* CeCr4S8 (R-3m): r²SCAN VBM offset between the two spin channels 0.25 eV, opposite-spin conduction band edge above the CBM 0.32 eV
* RbCeHg2I8 (No. 2): r2SCAN+U VBM offset between the two spin channels 0.46 eV, opposite-spin conduction band edge above the CBM 0.01 eV
* NaNpCl5 (No. 15): r2SCAN+U VBM offset between the two spin channels 0.50 eV, opposite-spin conduction band edge above the CBM 0.81 eV
* C3H4EuN4O3 (P21/c): r2SCAN+rVV10 VBM offset between the two spin channels 4.61 eV, opposite-spin conduction band edge above the CBM 0.09 eV
* YCr(BO3)2 (No. 148): r2SCAN+U VBM offset between the two spin channels 1.01 eV, opposite-spin conduction band edge above the CBM 0.90 eV
* Zn2InF8 (No. 2): r2SCAN+rVV10 VBM offset between the two spin channels 0.34 eV, opposite-spin conduction band edge above the CBM 4.73 eV
* Mn5Ti3O16 (No. 8): r2SCAN+U VBM offset between the two spin channels 0.06 eV, opposite-spin conduction band edge above the CBM 0.06 eV
* Bi2NpO6 (No. 58): r2SCAN+U VBM offset between the two spin channels 0.00 eV, opposite-spin conduction band edge above the CBM 0.24 eV
* Li6CuB4O10 (No. 1): r2SCAN+U VBM offset between the two spin channels 0.41 eV, opposite-spin conduction band edge above the CBM 2.55 eV
* CsMgVBr6 (No. 5): r2SCAN+U+rVV10 VBM offset between the two spin channels 0.45 eV, opposite-spin conduction band edge above the CBM 1.26 eV
* Ca2MnNpO6 (R-3): r2SCAN+U VBM offset between the two spin channels 1.83 eV, opposite-spin conduction band edge above the CBM 0.56 eV
* Na2Sc2PaSe6 (No. 12): r2SCAN+rVV10 VBM offset between the two spin channels 1.61 eV, opposite-spin conduction band edge above the CBM 0.09 eV
* Cs4PuF7 (No. 12): r2SCAN+U VBM offset between the two spin channels 3.30 eV, opposite-spin conduction band edge above the CBM 0.22 eV
* Gd3FeO6 (No. 36): r2SCAN+U VBM offset between the two spin channels 0.00 eV, opposite-spin conduction band edge above the CBM 1.10 eV
* Rb2CeCuF8 (No. 2): r2SCAN+U VBM offset between the two spin channels 0.35 eV, opposite-spin conduction band edge above the CBM 0.01 eV
* Cs2WF6 (No. 164): r2SCAN+U VBM offset between the two spin channels 3.81 eV, opposite-spin conduction band edge above the CBM 0.89 eV
* K4Np3PuSe8 (No. 166): r2SCAN+rVV10 VBM offset between the two spin channels 1.79 eV, opposite-spin conduction band edge above the CBM 0.85 eV
* BiMnWO6 (Cc): r2SCAN+U VBM offset between the two spin channels 0.32 eV, opposite-spin conduction band edge above the CBM 0.64 eV
* Cs2Ce3Br8 (No. 2): r2SCAN+U VBM offset between the two spin channels 3.83 eV, opposite-spin conduction band edge above the CBM 0.32 eV
* Ca3Cu3(AsO4)4 (P21/c): r2SCAN+U VBM offset between the two spin channels 0.01 eV, opposite-spin conduction band edge above the CBM 0.03 eV
* Cs2CuPu3O12 (No. 2): r2SCAN+U VBM offset between the two spin channels 0.27 eV, opposite-spin conduction band edge above the CBM 0.00 eV
* Na2PbPaCl8 (No. 10): r2SCAN+rVV10 VBM offset between the two spin channels 1.38 eV, opposite-spin conduction band edge above the CBM 0.30 eV
* CoFeCrO4 (No. 74): r2SCAN+U VBM offset between the two spin channels 0.08 eV, opposite-spin conduction band edge above the CBM 0.57 eV
* K4Np3PuS8 (No. 166): r2SCAN+rVV10 VBM offset between the two spin channels 2.34 eV, opposite-spin conduction band edge above the CBM 0.68 eV
* Rb2PuSi3O9 (P63/m): r2SCAN+U VBM offset between the two spin channels 0.91 eV, opposite-spin conduction band edge above the CBM 0.98 eV
* NiTiO3 (No. 1): r2SCAN+U VBM offset between the two spin channels 0.07 eV, opposite-spin conduction band edge above the CBM 0.05 eV
* Er2CuGe4O12 (P-1): r2SCAN+U VBM offset between the two spin channels 0.16 eV, opposite-spin conduction band edge above the CBM 1.11 eV
* Tc(HF2)F4 (No. 2): r2SCAN+rVV10 VBM offset between the two spin channels 2.53 eV, opposite-spin conduction band edge above the CBM 0.85 eV
* Na3EuBr6 (No. 146): r2SCAN+rVV10 VBM offset between the two spin channels 0.24 eV, opposite-spin conduction band edge above the CBM 4.31 eV
* Rb2NpF8 (No. 139): r2SCAN+U VBM offset between the two spin channels 0.82 eV, opposite-spin conduction band edge above the CBM 0.84 eV
* K2LaPuSe4 (No. 10): r2SCAN+rVV10 VBM offset between the two spin channels 1.15 eV, opposite-spin conduction band edge above the CBM 0.83 eV
* KCaMoF6 (No. 163): r2SCAN+U VBM offset between the two spin channels 3.16 eV, opposite-spin conduction band edge above the CBM 0.21 eV